Simulation summary

- Fe$_{3}$InO$_{6}$ in Ia$\bar{3}$, no. 206, temperature: 300, grain: 50: Boltzmann equation in r²SCAN+U mean relative phonon linewidth at 300 K (BTE, r2SCAN+U) 2.51 %, relative contribution of phonon coherences to the lattice thermal conductivity at 300 K (BTE, r2SCAN+U) 16.07 %
- SrCu3Sn4O12 in Im-3: Boltzmann equation in r²SCAN+U mean relative phonon linewidth at 300 K (BTE, r2SCAN+U) 1.07 %